| Crystal | Symmetry | Theory | Result |
|---|---|---|---|
| Fr3RhO3 | P21/m | r2SCAN+rVV10 | dNN(Rh–O) 1.83 angstrom; dNN(Fr–O) 3.02 angstrom |
| monoclinic BaCuCoF6 | C2, #5 | r2SCAN+U | dNN(Cu–F) 1.91 angstrom; dNN(Co–F) 2.00 angstrom; dNN(Ba–F) 2.60 angstrom |
| Lu2CuB4O10 | P21/c | r2SCAN+U | dNN(B–O) 1.41 angstrom; dNN(Cu–O) 1.93 angstrom; dNN(Lu–O) 2.17 angstrom |
| Rh2AgZn3 | P4/mmm | r2SCAN | dNN(Rh–Zn) 2.54 angstrom; dNN(Ag–Zn) 2.74 angstrom |
| trigonal SrHoInCl6 | P-31c, #163 | r2SCAN+rVV10 | dNN(Ho–Cl) 2.63 angstrom; dNN(Sr–Cl) 2.88 angstrom; dNN(In–Cl) 3.15 angstrom |
| cubic ZrFeRhGa | F-43m, #216 | r2SCAN | dNN(Fe–Ga) 2.70 angstrom; dNN(Zr–Fe) 2.70 angstrom; dNN(Zr–Rh) 2.70 angstrom |
| monoclinic PoCl | C2/m, #12 | r2SCAN+rVV10 | dNN(Po–Cl) 2.56 angstrom |
| monoclinic Na3Li2NpO6 | C2/m, #12 | r2SCAN | dNN(Np–O) 2.00 angstrom; dNN(Li–O) 2.18 angstrom; dNN(Na–O) 2.33 angstrom |
| ZnBeS2 | Cm | r2SCAN | dNN(Be–S) 2.09 angstrom; dNN(Zn–S) 2.29 angstrom |
| monoclinic C2H2N10Rb2 | P2_1/c, #14 | r2SCAN+rVV10 | dNN(N–H) 1.02 angstrom; distance between nearest nitrogen atoms 1.30 angstrom; dNN(C–N) 1.33 angstrom; dNN(Rb–N) 2.95 angstrom |
| La2Mg12Ga7 | P-3 | r2SCAN | dNN(Mg–Ga) 2.75 angstrom; dNN(La–Ga) 3.30 angstrom |
| tetragonal Pd6InGa | P4/mmm, #123 | r2SCAN | dNN(Pd–Ga) 2.72 angstrom; distance between nearest palladium atoms 2.72 angstrom; dNN(Pd–In) 2.80 angstrom |